r2SCANh run on Be₆Mg₆P₂₄PbSn₁₁ in C2 finished: volume of the conventional unit cell = 2138 Å³, number of formula units Z = 2, volume per atom = 22.27 Å³
DFT (PBEsol) run on ordered Mg₀.₅Zn₀.₅O in C2 finished: volume of the unit cell (32 atoms) = 305.6 Å³
MACE-MPA-0 (machine-learned potential) run on Ag₃Al₅ in Pmmm finished: cell volume = 134.0 Å³, number of formula units Z = 1
DFT (PBEsol) run on CsInMoS4 in F-43m finished: unit cell volume (Z = 4) = 1496 Å³, volume per atom = 53.43 Å³
SevenNet-0 (machine-learned potential) run on As₂BaIr in R3̄m (remark: doubtful: it relaxed to a cell whose proportions differ from the given one's by over 8%) finished: conventional cell volume (hexagonal axes, 12 atoms) = 280.8 Å³
EAM (force field) run on B2 NiAl in Pm-3m finished: unit cell volume = 26.65 Å³, number of atoms in the cell = 2
rVV10 run on CaC2-type LuC2 in I4/mmm finished: volume of the conventional unit cell = 78.60 Å³, number of atoms in the cell = 6
MACE-MPA-0 (machine-learned potential) run on Al₂As₃Sc in P6̄m2 finished: cell volume V = 114.6 Å³, number of atoms in the cell = 6
r2SCAN+rVV10 run on molybdenum trioxide in Ama2 finished: conventional cell volume = 241.0 Å³, number of formula units Z = 4
r2SCAN+D3(BJ) run on BaCaO₆Sn₂ in Imm2 finished: cell volume = 265.2 Å³, number of formula units Z = 2
MACE-MPA-0 (machine-learned potential) run on Ru₃Ti₅ in P4/mmm finished: cell volume (8 atoms) = 119.7 Å³, volume per atom = 14.97 Å³
r2SCAN meta-GGA run on Sr2(BN2)(N3) in R-3m finished: volume of the conventional unit cell (hexagonal axes) = 435.8 Å³, number of formula units Z = 3, volume per atom = 18.16 Å³
PET-OMat-S (machine-learned potential) run on Al₂Au₂MgNiZr₃ in Amm2 finished: conventional cell volume = 330.1 Å³, number of atoms in the cell = 18
DFT (PBEsol) run on AlCuF₆ in P3 (remark: doubtful) finished: unit cell volume = 265.1 Å³, number of atoms in the cell = 24
HSE06 hybrid DFT run on Br₈CaNa₆ in Fm3̄m finished: unit-cell volume (Z = 4) = 1744 Å³, volume per atom = 29.07 Å³
DFT (PBEsol) run on O₆SW in P4mm finished: volume of the conventional unit cell (Z = 1) = 95.72 Å³